Q: What does SCAN+rVV10 give for Cd substituting for Al in NbNiAl2 (P4/mmm) (1 in 16)?
A: The DOS within ~0.4 eV of EF is 0.397 states/eV per atom.

Task: estimate the HSE06 hybrid DFT result for Sr3CaN4H2 (P1).
Answer: DOS within ~0.4 eV of EF 0.189 states/eV per atom and mixing energy relative to Sr2N2H and Ca2N2H in the C2/c structure 5.912 meV atom⁻¹

Task: estimate the r2SCAN+rVV10 result for Li3ScPu2Te6 (C2/m).
Answer: formation energy per atom -1.3 eV per atom

Q: What does r2SCAN+U give for YMnGaO5 (Pbam, orthorhombic) (T = 300 K)?
A: The force from third-order IFCs as % of that from second-order IFCs at classical thermal displacements is 13, the 4ph percentage of the scattering rate of heat-carrying modes is 3 and the tunnelling contribution as a percentage of thermal conductivity is 5.

Task: estimate the r2SCAN meta-GGA result for Sr2Pd4CuAs3 (P-4m2, tetragonal).
Answer: spectral position of the reflectivity minimum 690 nm and minimum reflectance of the dip 46 %

Q: What does HSE06 hybrid DFT give for Sr on Ti's site in tetragonal SrTiO3 (I4/mcm) (remark: By its imaginary polar vibration the perfect crystal would distort at 0 K, and these numbers are for the undistorted form)?
A: The (2+/2-) level relative to the valence band maximum is 1.05 eV and the (2+/2-) level's depth below the conduction band minimum is 2.33 eV.

Task: estimate the r2SCAN+rVV10 result for tin(II) diphosphate (Sn2P2O7) (C2/c, monoclinic).
Answer: Sn-site Vzz -21.7 ×10²¹ V/m², ηQ(Sn) 0.18, P-site Vzz 4.63 ×10²¹ V/m² and ηQ(P) 0.33

Task: estimate the r2SCAN+rVV10 result for orthorhombic CsO (010) grown on rhombohedral Al2O3 (0001), coincidence cell 2.
Answer: work of separation W_sep 1.53 J/m², shortest interfacial contact distance 1.80 angstrom and interfacial dipole energy -1.60 eV

Task: estimate the r2SCAN+SOC result for CoRh9Pt2 (P4/mmm).
Answer: spin magnetization 0.29 T

Task: estimate the r2SCAN meta-GGA result for Ti2NiGe2 (P21/m).
Answer: mean atomic volume 15 Å^3/atom

Q: What does r2SCAN meta-GGA give for CaMg3Zn3 (P21/m)?
A: The ε2^inter(3 eV) is 7.7 and the ε2^inter(5 eV) is 2.6.

Q: What does r2SCAN+SOC give for BaP10 (Cmc21, orthorhombic)?
A: The valence-band spin splitting Δv is 2 meV and the spin-orbit-induced spin splitting in the conduction band is 3 meV.

Q: What does r2SCAN meta-GGA give for LaCo2Al2B (P4/mmm, tetragonal)?
A: The formation energy per atom is -0.4 eV per atom.

Q: What does r2SCAN+rVV10 give for HfSiF8 (P21, monoclinic)?
A: The magnetic moment is 0.0 Bohr magnetons per atom.

Q: What does r2SCAN+U shifted to the HSE06 gap give for BiMnSbO6 (P-31c)?
A: The computed onset–gap separation (E_onset − E_gap) is 0.32 eV, the optical absorption edge at 10 μm⁻¹ (direct transitions only) is 3.02 eV, the direct optical absorption coefficient α at λ = 589 nm is 0.00 per μm and the photovoltaic efficiency limit of a 0.5 μm film from direct optical transitions is 7.6 %.

Q: What does HSE06 hybrid DFT give for diffusion of gallium-site magnesium via gallium vacancies in zinc-blende gallium(III) phosphide (net charge -4) (remark: The guest and the vacancy have formal charges of one sign, so they may repel, and be kept together only by the definition; In r2SCAN a form with the empty site further from the guest, or the host further rearranged, lies up to 0.3 eV below the lowest compact form; The r2SCAN search in 216 sites also met a path whose top is at only about 1.8 eV)?
A: The migration barrier for 3D percolation is 2.14 eV and the peak energy of the highest guest-atom jump is 0.98 eV.